Within DFT-r2SCAN, Ti6Al2Sn2N3 (R-3m) is found to have a unit cell volume (hexagonal axes, 39 atoms) of 563.2 Å³.
Al2CrN3 (C2/m) was studied in PET-OMat-S (machine-learned potential), where its unit cell volume equals 103.4 Å³ and its number of formula units Z equals 2.
Within MS1, Mo3Ru2Cu3 (R32, no. 155) is found to have a unit cell volume (hexagonal axes, Z = 3) of 329.2 Å³ and a volume per atom of 13.72 Å³.
Within DFT (LDA), GeO2 (I4_1/amd, no. 141) is found to have a unit cell volume of 121.5 Å³ and a number of formula units Z of 4.
Within DFT-PBEsol, ordered Ga0.5Al0.5Sb0.625As0.375 (P3m1, no. 156) is found to have a unit cell volume (16 atoms) of 425.1 Å³.
CdCN2 (R-3m, no. 166) was studied in PET-MAD-S 1.6 (machine-learned potential), where its unit cell volume (hexagonal axes) equals 158.2 Å³, its number of formula units Z equals 3 and its volume per atom equals 13.19 Å³.
CaCu4In (F-43m, no. 216) was studied in DFT-r2SCAN, where its unit cell volume equals 371.8 Å³ and its number of formula units Z equals 4.
Within DFT-PBEsol, Ga3Al2Bi3Sb2 (C2, no. 5) is found to have a unit cell volume (20 atoms) of 611.2 Å³.
Within r2SCAN+D3(BJ), PdSnS4 (C2/m, no. 12) is found to have a unit cell volume of 246.3 Å³, a number of atoms in the cell of 12 and a volume per atom of 20.53 Å³.
Within DFT-r2SCAN, Sc4P3 (I-43d, no. 220) is found to have a unit cell volume (Z = 4) of 498.7 Å³.
WNi4Al3 (I4/mmm, no. 139) was studied in DFT-r2SCAN, where its unit cell volume equals 197.1 Å³ and its number of atoms in the cell equals 16.
RuAl5 (I4/mcm, no. 140) was studied in SevenNet-l3i5 (machine-learned potential), where its unit cell volume equals 402.9 Å³ and its number of formula units Z equals 4.
Within DFT-r2SCAN, SnMoO2 (C2/m, no. 12) is found to have a unit cell volume of 117.2 Å³, a number of formula units Z of 2 and a volume per atom of 14.65 Å³.
Au (Fm-3m) was studied in DFT-PBEsol, where its unit cell volume equals 68.03 Å³ and its number of atoms in the cell equals 4.
Within r2SCAN+rVV10, zinc-blende ScN (F-43m) is found to have a unit cell volume (Z = 4) of 115.0 Å³.
CsV(PO4)2 (C2/m, no. 12) was studied in DFT-r2SCAN, where its unit cell volume equals 370.8 Å³ and its number of atoms in the cell equals 24.
SrAgO2 (C2/m) was studied in DFT-HSE06, where its unit cell volume equals 247.5 Å³ and its number of formula units Z equals 4.
WPt2Al4 (C2/m) was studied in OFR2, where its unit cell volume (14 atoms) equals 217.0 Å³.
Within DFT-r2SCAN, BaYNaTe3 (Cmcm, no. 63) is found to have a unit cell volume of 825.5 Å³ and a number of atoms in the cell of 24.
Within OFR2, Cu2MgSiS4 (Pmn2_1, no. 31) is found to have a unit cell volume of 293.9 Å³ and a number of formula units Z of 2.
Hf2Ti3N5 (C2/m, no. 12) was studied in DFT-r2SCAN, where its unit cell volume equals 208.5 Å³, its number of formula units Z equals 2 and its volume per atom equals 10.43 Å³.
Within AM05, Ba3Mg2Zn (P4/mmm) is found to have a unit cell volume of 212.9 Å³, a number of atoms in the cell of 6 and a volume per atom of 35.49 Å³.
Within DFT (LDA), Cd2HgS2Se (P1, no. 1) is found to have a unit cell volume (Z = 2) of 249.1 Å³.
Within PET-OMat-S+D3(BJ) (machine-learned potential), BaAg2SiSe2S2 (Fmm2, no. 42) is found to have a unit cell volume (32 atoms) of 767.8 Å³.
In6GaAs2Sb5 (R3m, no. 160) was studied in DFT-r2SCAN, where its unit cell volume (hexagonal axes, 42 atoms) equals 1364 Å³ and its volume per atom equals 32.47 Å³.
Within r2SCAN+D4, simple cubic Sb is found to have a unit cell volume (1 atom) of 28.96 Å³.
LiGe (I4_1/a, no. 88) was studied in DFT-r2SCAN, where its unit cell volume (32 atoms) equals 547.2 Å³.
Within DFT-PBEsol, ordered Ba0.5Sr0.5TiO3 (I4mm, no. 107) is found to have a unit cell volume (20 atoms) of 246.5 Å³ and a volume per atom of 12.32 Å³.
Cd2HgSnS4 (Pmm2, no. 25) was studied in DFT-HSE06, where its unit cell volume equals 220.7 Å³ and its number of atoms in the cell equals 8.
Within DFT-PBEsol, Al2CS (I-42d, no. 122) is found to have a unit cell volume of 242.9 Å³ and a number of formula units Z of 4.
Within DFT-PBEsol, YCuAl (P-62m, no. 189) is found to have a unit cell volume of 167.0 Å³ and a number of atoms in the cell of 9.
Within MACE-MPA-0 (machine-learned potential), Co2Cu3Al2 (C2/m, no. 12) is found to have a unit cell volume of 168.2 Å³ and a number of formula units Z of 2.